First-principles data

Within r2SCAN, half-Heusler TiCoSb in F-43m (evaluated at temperature T = 300 K) is found to have a median mean free path Λ of thermal energy carriers of 88 nm, a median group velocity of heat-carrying phonons of 3.1 km s⁻¹ and a median phonon scattering time for heat-carrying modes of 25 ps.
rhombohedral Cs2CaP2O6 in R-3m was studied in r2SCAN+rVV10, where its shear modulus μ equals 41 GPa and its modulus of elasticity in tension equals 103 GPa.
Within r2SCAN, the 99Ru Mössbauer parameters of cubic magnesium ruthenium iridium silicide MgRuIrSi in F-43m is found to have a Ru isomer shift relative to Ru metal of -0.55 mm/s and a quadrupolar coupling constant at the Ru nucleus of 0.00 mm/s.
rhombohedral K3B6O10Br in R3m was studied in HSE06, where its ion-clamped dielectric constant equals 2.45, its refractive index equals 1.56, its birefringence equals 0.048, its sub-bandgap reflectance equals 0.048 and its electronic contribution to the polarizability equals 20.3 Å³ per formula unit. As measured, it has a size of the birefringence of 0.046 (single crystal, at 1064 nm).